Simulation summary

Within r2SCAN, LaTaO4 [P2/c] is found to have a magnetic moment per formula unit of 0.00 μB.

Within r²SCAN+rVV10, CaBaSi2N4 [Pbcm] is found to have a magnetic moment per formula unit of 0.00 μB.

Within r²SCAN+U, Mo7O43P12 [Amm2] is found to have a magnetic moment per formula unit of 16.00 μB.

PdCl3 (palladium trichloride) [C2/c] was studied in r²SCAN+rVV10, where its magnetic moment per formula unit equals 0.00 μB.

Within r²SCAN+rVV10, Li4CaS3 [P-43m] is found to have a magnetic moment per formula unit of 0.00 μB.

Within r2SCAN, Mg2TcO4 [Imm2] is found to have a magnetic moment per formula unit of 0.00 μB.

SnLa3O [Pm-3m] was studied in r²SCAN+rVV10, where its magnetic moment per formula unit equals 0.00 μB.

Within r2SCAN, AlTi6Sb [Pm-3] is found to have a magnetic moment per formula unit of 7.03 μB.